formula; symmetry; theory; remark; result
B1 MgO; -; r²SCAN; -; "cell volume V 74.32 Å³; number of atoms in the cell 8; volume per atom 9.290 Å³"
SnAlCu10; P-62m, hexagonal; PBEsol; -; "conventional cell volume (Z = 1) 148.5 Å³; volume per atom 12.38 Å³"
Al6AgCu3Sc2; P-6m2, hexagonal; PBEsol; -; "volume of the unit cell (12 atoms) 192.4 Å³; volume per atom 16.03 Å³"
marcasite-type OsP2; Pnnm, orthorhombic; r²SCAN; -; "unit-cell volume 88.68 Å³; number of formula units Z 2"
CrSiF6; P-1, triclinic; r²SCAN+U; -; "conventional cell volume 93.92 Å³; number of formula units Z 1; volume per atom 11.74 Å³"
Al4Mg3; C2/m, monoclinic; EAM (force field); doubtful: it relaxed to a cell whose proportions differ from the given one's by over 8%; "unit cell volume 267.3 Å³; number of atoms in the cell 14"
N2Se3O2; C2/c, monoclinic; rev-vdW-DF2; -; "volume of the unit cell (28 atoms) 503.9 Å³; volume per atom 18.00 Å³"
TaLuO4; P-4m2, tetragonal; SevenNet-0 (machine-learned potential); -; "volume of the conventional unit cell 66.93 Å³; number of formula units Z 1; volume per atom 11.15 Å³"
LaCuRuGe2; F222; BEEF-vdW; -; "cell volume V 380.5 Å³; number of atoms in the cell 20"
CuPdBa2Sb2; P-6m2, hexagonal; PET-OMAD-S (machine-learned potential); -; cell volume V (6 atoms) 172.3 Å³
Li2Lu2Y4N7; R3m; r²SCAN; -; "cell volume (hexagonal axes) 594.9 Å³; number of formula units Z 3"
Zr2CN; P4/mmm, tetragonal; PET-OMAD-S (machine-learned potential); -; "unit cell volume 48.92 Å³; number of formula units Z 1; volume per atom 12.23 Å³"
TiSiC2; Pmc21, orthorhombic; vdW-DF3-opt2; -; "volume of the unit cell 91.16 Å³; number of formula units Z 2"
WSn3Pb3O12; R3, rhombohedral; PBEsol; -; volume of the conventional unit cell (hexagonal axes, 57 atoms) 795.5 Å³
ZnMg5Se; P4/mmm, tetragonal; r²SCAN; -; "volume of the conventional unit cell 153.4 Å³; number of formula units Z 1"
2H-Si0.5Ge0.5; -; PBE; -; unit cell volume (4 atoms) 87.70 Å³
GeCdZn4O6; R3; CHGNet 0.3.0 (machine-learned potential); -; "unit cell volume (hexagonal axes) 479.3 Å³; number of formula units Z 3; volume per atom 13.31 Å³"
defect chalcopyrite Ga2HgTe4; -; PET-OMAD-S (machine-learned potential); -; conventional cell volume (Z = 2) 437.4 Å³
hexagonal InN; -; HSE06; -; "unit-cell volume 61.94 Å³; number of formula units Z 2; volume per atom 15.48 Å³"
BeCaSbH; P3m1, trigonal; HSE06; -; "volume of the conventional unit cell 68.88 Å³; number of formula units Z 1"
Ca2SrMg; Cmmm; PET-MAD-S 1.6 (machine-learned potential); -; "conventional cell volume 324.8 Å³; number of atoms in the cell 8; volume per atom 40.60 Å³"
HfSrP2O8; P-3m1, trigonal; r²SCAN; -; "conventional cell volume (Z = 1) 167.2 Å³; volume per atom 13.93 Å³"
GaAuZr; P63/mmc, hexagonal; r²SCAN; -; "unit cell volume 109.0 Å³; number of formula units Z 2"
Ni2CuSn; Fm-3m; PBE; -; volume of the unit cell (16 atoms) 215.1 Å³